{"compound": "C12H12S4", "space_group": "P21/c, no. 14", "system": "under 4 GPa", "method": "DFT (LDA)", "direction-averaged hole mass mh (harmonic mean) [m₀]": 0.562}
{"compound": "amorphous Ge9Sb17Se74 (at.%)", "method": "r2SCAN+rVV10", "remark": "a learned potential made the glass", "harmonic vibrational heat capacity per unit mass at 100 K [kJ/(kg K)]": 0.212, "harmonic vibrational heat capacity per unit mass at 150 K [kJ/(kg K)]": 0.247, "harmonic vibrational heat capacity per unit mass at 200 K [kJ/(kg K)]": 0.264, "harmonic vibrational heat capacity per unit mass at 250 K [kJ/(kg K)]": 0.273, "harmonic vibrational heat capacity per unit mass at 300 K [kJ/(kg K)]": 0.278, "harmonic vibrational heat capacity per unit mass at 400 K [kJ/(kg K)]": 0.284}